monoclinic HfZrO (P2$_{1}$/c), (0 1 1) surface plane
functional: RPBE
remark: on (011), next to Hf
RPBE activation energy for NH$_{3}$* dissociation: 0.68 eV
NH$_{3}$ dissociation TS energy (RPBE): -0.08 eV